{"formula": "AgTa2Se4", "sg": "Pmc21, orthorhombic", "xc": "r²SCAN", "total magnetic moment [μB/formula unit]": 0.00}
{"formula": "CsZn2(BO3)F2", "sg": "R32", "xc": "r²SCAN", "total magnetic moment [μB/formula unit]": 0.00}